Calculated properties

| formula | symmetry | system | theory | remark | result |
|---|---|---|---|---|---|
| Te | R3̄ | conduction electrons | HSE06 + SOC | - | maximum power factor divided by relaxation time at room temperature 41 ×10¹⁰ W/(m K² s); maximum power factor divided by relaxation time at 600 K 95 ×10¹⁰ W/(m K² s); maximum power factor divided by relaxation time at 900 K 130 ×10¹⁰ W/(m K² s) |
| alpha-NbO(PO₄) | - | hole transport | r2SCAN + SOC | - | maximum power factor divided by relaxation time at room temperature 28 ×10¹⁰ W/(m K² s); maximum power factor divided by relaxation time at 600 K 47 ×10¹⁰ W/(m K² s); maximum power factor divided by relaxation time at 900 K 56 ×10¹⁰ W/(m K² s) |
| Cs₃PtH₅ | P4/mbm | hole transport | HSE06 + SOC | - | maximum power factor divided by relaxation time at 600 K 9.9 ×10¹⁰ W/(m K² s); maximum power factor divided by relaxation time at 900 K 17 ×10¹⁰ W/(m K² s) |
| Zn3V2O8 | Cmce | electrons | r2SCAN + SOC | - | maximum power factor divided by relaxation time at room temperature 14 ×10¹⁰ W/(m K² s); maximum power factor divided by relaxation time at 600 K 18 ×10¹⁰ W/(m K² s); maximum power factor divided by relaxation time at 900 K 18 ×10¹⁰ W/(m K² s) |
| Li2GeO3 | Cmc21 | holes | r2SCAN + SOC | - | maximum power factor divided by relaxation time at room temperature 24 ×10¹⁰ W/(m K² s); maximum power factor divided by relaxation time at 600 K 32 ×10¹⁰ W/(m K² s); maximum power factor divided by relaxation time at 900 K 30 ×10¹⁰ W/(m K² s) |
| Pb₆Se₅ | C2/m | hole transport | HSE06 + SOC | - | maximum power factor divided by relaxation time at room temperature 5.8 ×10¹⁰ W/(m K² s); maximum power factor divided by relaxation time at 600 K 13 ×10¹⁰ W/(m K² s); maximum power factor divided by relaxation time at 900 K 12 ×10¹⁰ W/(m K² s) |
| Y₂MoO₆ | C2/c | conduction electrons | r2SCAN + SOC | The electrons are so heavy that they may hop rather than move in bands, which the calculation assumes | maximum power factor divided by relaxation time at room temperature 4.6 ×10¹⁰ W/(m K² s) |
| Li₂PtH₆ | Fm3̄m | hole transport | HSE06 + SOC | - | maximum power factor divided by relaxation time at room temperature 62 ×10¹⁰ W/(m K² s); maximum power factor divided by relaxation time at 600 K 110 ×10¹⁰ W/(m K² s); maximum power factor divided by relaxation time at 900 K 130 ×10¹⁰ W/(m K² s) |
| BaAg₂SiSe₄ | I4̄2m | conduction electrons | HSE06 + SOC | - | maximum power factor divided by relaxation time at room temperature 1.8 ×10¹⁰ W/(m K² s); maximum power factor divided by relaxation time at 600 K 5.1 ×10¹⁰ W/(m K² s); maximum power factor divided by relaxation time at 900 K 9.3 ×10¹⁰ W/(m K² s) |
| Ca₂Sb | I4/mmm | conduction electrons | HSE06 + SOC | - | maximum power factor divided by relaxation time at room temperature 6.8 ×10¹⁰ W/(m K² s); maximum power factor divided by relaxation time at 600 K 14 ×10¹⁰ W/(m K² s); maximum power factor divided by relaxation time at 900 K 28 ×10¹⁰ W/(m K² s) |
| K₂NaAlP₂ | Ibam | conduction electrons | r2SCAN + SOC | - | maximum S²σ/τ at room temperature for abs(S) ≥ 100 μV/K 8.2 ×10¹⁰ W/(m K² s) |
| Ba₃Ga₂O₆ | I4/mmm | hole transport | HSE06 + SOC | - | maximum S²σ/τ at room temperature for abs(S) ≥ 100 μV/K 10 ×10¹⁰ W/(m K² s) |
| Ca₂ZnF₆ | P2₁/c | conduction electrons | r2SCAN + SOC | - | maximum power factor divided by relaxation time at room temperature 3.2 ×10¹⁰ W/(m K² s); maximum power factor divided by relaxation time at 600 K 8.9 ×10¹⁰ W/(m K² s); maximum power factor divided by relaxation time at 900 K 16 ×10¹⁰ W/(m K² s) |
| K₄PbF₆ | R3̄c | hole transport | r2SCAN + SOC | The holes are so heavy that they may hop rather than move in bands, which the calculation assumes | maximum power factor divided by relaxation time at room temperature 8.7 ×10¹⁰ W/(m K² s); maximum power factor divided by relaxation time at 600 K 9.1 ×10¹⁰ W/(m K² s); maximum power factor divided by relaxation time at 900 K 7.7 ×10¹⁰ W/(m K² s) |
| GeAs₂Te₄ | R3̄m | conduction electrons | r2SCAN + SOC | The undoped crystal's own electrons and holes change the coefficient by 10 μV/K or more up to 10¹⁸ per cm³ at 300 K, up to 10¹⁹ at 600 K and up to 10²⁰ at 900 K, and the second set's often at heavier doping and lower temperature too. Those values hang on the gap, and on giving electrons and holes the same relaxation time. r2SCAN usually makes a gap too narrow. HSE06 gives these bands a gap of 0.31 eV | maximum S²σ/τ at room temperature for abs(S) ≥ 100 μV/K 17 ×10¹⁰ W/(m K² s) |
| KNaO | P4/nmm | hole transport | HSE06 + SOC | - | maximum power factor divided by relaxation time at room temperature 13 ×10¹⁰ W/(m K² s); maximum power factor divided by relaxation time at 600 K 26 ×10¹⁰ W/(m K² s); maximum power factor divided by relaxation time at 900 K 30 ×10¹⁰ W/(m K² s) |
| AlTaS4 | P2/m | electrons | r2SCAN + SOC | The undoped crystal's own electrons and holes change the coefficient by 10 μV/K or more up to 10¹⁸ per cm³ at 300 K, up to 10¹⁹ at 600 K and up to 10²⁰ at 900 K, and the second set's often at heavier doping and lower temperature too. Those values hang on the gap, and on giving electrons and holes the same relaxation time. r2SCAN usually makes a gap too narrow. HSE06 gives these bands a gap of 0.55 eV | maximum power factor divided by relaxation time at room temperature 14 ×10¹⁰ W/(m K² s); maximum power factor divided by relaxation time at 600 K 29 ×10¹⁰ W/(m K² s); maximum power factor divided by relaxation time at 900 K 43 ×10¹⁰ W/(m K² s) |
| BaSrBi2O6 | P21 | holes | HSE06 + SOC | - | maximum power factor divided by relaxation time at room temperature 19 ×10¹⁰ W/(m K² s); maximum power factor divided by relaxation time at 600 K 45 ×10¹⁰ W/(m K² s); maximum power factor divided by relaxation time at 900 K 62 ×10¹⁰ W/(m K² s) |
| Sr(AsF₆)F | P1̄ | conduction electrons | r2SCAN + SOC | - | maximum power factor divided by relaxation time at room temperature 4.0 ×10¹⁰ W/(m K² s); maximum power factor divided by relaxation time at 600 K 10 ×10¹⁰ W/(m K² s); maximum power factor divided by relaxation time at 900 K 16 ×10¹⁰ W/(m K² s) |
| Cu₂GaAlS₄ | I4̄2m | conduction electrons | HSE06 + SOC | - | maximum S²σ/τ at room temperature for abs(S) ≥ 100 μV/K 2.0 ×10¹⁰ W/(m K² s); maximum S²σ/τ at 600 K for abs(S) ≥ 100 μV/K 6.0 ×10¹⁰ W/(m K² s); maximum S²σ/τ at 900 K for abs(S) ≥ 100 μV/K 27 ×10¹⁰ W/(m K² s) |
| MgSiAsP | I2₁2₁2₁ | conduction electrons | r2SCAN + SOC | - | maximum power factor divided by relaxation time at room temperature 5.0 ×10¹⁰ W/(m K² s); maximum power factor divided by relaxation time at 600 K 17 ×10¹⁰ W/(m K² s); maximum power factor divided by relaxation time at 900 K 36 ×10¹⁰ W/(m K² s) |
| LiBaBS₃ | P2₁/c | hole transport | r2SCAN + SOC | - | maximum power factor divided by relaxation time at room temperature 6.9 ×10¹⁰ W/(m K² s); maximum power factor divided by relaxation time at 600 K 16 ×10¹⁰ W/(m K² s); maximum power factor divided by relaxation time at 900 K 22 ×10¹⁰ W/(m K² s) |
| Sb₃O₄Cl | P2/c | conduction electrons | HSE06 + SOC | - | maximum power factor divided by relaxation time at room temperature 8.4 ×10¹⁰ W/(m K² s); maximum power factor divided by relaxation time at 600 K 24 ×10¹⁰ W/(m K² s); maximum power factor divided by relaxation time at 900 K 35 ×10¹⁰ W/(m K² s) |
| beta-MoO₃ | P2₁/c | conduction electrons | r2SCAN + SOC | - | maximum power factor divided by relaxation time at room temperature 26 ×10¹⁰ W/(m K² s); maximum power factor divided by relaxation time at 600 K 53 ×10¹⁰ W/(m K² s); maximum power factor divided by relaxation time at 900 K 77 ×10¹⁰ W/(m K² s) |